Calculated properties

When HfGe (space group Pnma) is calculated with DFT-PBEsol, the formation energy per atom is -0.7 eV atom⁻¹. We ran DFT-PBEsol on SrCdGeSe4 (space group Ama2) and found that its formation energy per atom is -0.9 eV atom⁻¹. We ran DFT-r2SCAN on Ge3Pb3C2 (space group Pmm2) and found that its formation energy per atom is 0.6 eV atom⁻¹. We ran DFT-r2SCAN on La6TlIn3 (space group Pmm2) and found that its formation energy per atom is -0.5 eV atom⁻¹. We ran DFT-r2SCAN on Zn2Sn3O8 (space group C2/m) and found that its formation energy per atom is -1.7 eV atom⁻¹. We ran r2SCAN+rVV10 on BeIn4Ga2F8 (space group I-4m2) and found that its formation energy per atom is -2.1 eV atom⁻¹. We ran DFT-PBEsol on InAl4Sb2As3 (space group I-4m2) and found that its formation energy per atom is -0.2 eV atom⁻¹. When cubic FeGe is calculated with AM05, the formation energy per atom is -0.2 eV atom⁻¹. We ran DFT-r2SCAN on UAu2 (space group P6/mmm) and found that its formation energy per atom is -0.5 eV atom⁻¹. When Mn3Ge2 (space group R-3m) is calculated with DFT (LDA) (remark: doubtful: it includes the strain energy of another functional's geometry), the formation energy per atom is 0.1 eV atom⁻¹. When BiTiTaO6 (space group P-31c) is calculated with DFT-r2SCAN, the formation energy per atom is -2.7 eV atom⁻¹. We ran MS0 on Sr4SiGeO8 (space group Cmmm) (remark: doubtful: it includes the strain energy of another functional's geometry) and found that its formation energy per atom is -2.8 eV atom⁻¹.